Simulation summary

Calculations on Ga2InRh5Y2 (space group P4/mbm) with r2SCAN yield an absorption cross section per unit volume of a small sphere in water from 400 to 700 nm of 19 μm²/μm³ and an absorption cross section per unit volume of a small sphere in water from 700 to 1350 nm of 4.5 μm²/μm³.
With r2SCAN, we obtain for AgAu2La3 (space group P4/mmm) an absorption cross section per unit volume of a small sphere in water from 400 to 700 nm of 32 μm²/μm³ and an absorption cross section per unit volume of a small sphere in water from 700 to 1350 nm of 7.3 μm²/μm³.
Calculations on Ir2MnNi (space group I4/mmm) with r2SCAN yield an absorption cross section per unit volume of a small sphere in water from 400 to 700 nm of 9.7 μm²/μm³ and an absorption cross section per unit volume of a small sphere in water from 700 to 1350 nm of 2.6 μm²/μm³.
With r2SCAN, we obtain for Y6Ni2Sb (space group Immm) an absorption cross section per unit volume of a small sphere in water from 400 to 700 nm of 18 μm²/μm³ and an absorption cross section per unit volume of a small sphere in water from 700 to 1350 nm of 6.5 μm²/μm³.